First-principles data

monoclinic CrPaP$_2$O$_8$ in C2/m, #12 was studied in r2SCAN+U, where its magnetisation μ$_{0M}$ equals 0.39 T.

Within r2SCAN+rVV10, rhombohedral HfCe$_3$K$_4$Se$_8$ in R$\bar{3}$m, #166 is found to have a magnetisation μ$_{0M}$ of 0.096 T and a spin polarization of the density of states at the Fermi level of 79 %.